Computed values

At the DFT (r2SCAN) level, Co2N [Cmmm] shows a largest atomic magnetic moment of 1.57 Bohr magnetons, a net magnetization of 1.25 T, an absolute value of the spin polarization at EF of 45 % and a min(E_non-FM) − EFM of 16 meV per magnetic atom.
At the DFT (r2SCAN) level, MnNiGa2 [C2/m] shows a largest atomic magnetic moment of 3.29 Bohr magnetons, a net magnetization of 0.00 T and an absolute value of the spin polarization at EF of 0.00 %.
At the DFT (r2SCAN) level, KOs2O6 [Fd-3m] shows a largest atomic magnetic moment of 0.66 Bohr magnetons, a net magnetization of 0.00 T, an absolute value of the spin polarization at EF of 0.00 % and a min(E_non-FM) − EFM of -57 meV per magnetic atom.
At the DFT (r2SCAN) level, CaNdNi6 [Pm] (remark: 4f moments left out; the magnetic order is undecided) shows a largest atomic magnetic moment of 0.38 Bohr magnetons, a net magnetization of 0.15 T, an absolute value of the spin polarization at EF of 36 % and a min(E_non-FM) − EFM of 3 meV per magnetic atom.
At the DFT (r2SCAN) level, GdNi2Cd [Pmma] (remark: the magnetic order is undecided) shows a largest atomic magnetic moment of 7.04 Bohr magnetons, a net magnetization of 1.18 T, an absolute value of the spin polarization at EF of 18 % and a min(E_non-FM) − EFM of 1 meV per magnetic atom.
According to hybrid DFT (HSE06), BaSrAlRuO6 [F-43m] has a largest atomic magnetic moment of 1.58 Bohr magnetons, a net magnetization of 0.00 T and a min(E_non-FM) − EFM of -43 meV per magnetic atom.
According to r2SCAN+U, NiPdO3 [R-3] has a largest atomic magnetic moment of 1.65 Bohr magnetons, a net magnetization of 0.00 T and a min(E_non-FM) − EFM of -5 meV per magnetic atom.
According to DFT (r2SCAN), Sr5O3 [Cmcm] has a largest atomic magnetic moment of 0.05 Bohr magnetons and a net magnetization of 0.00 T.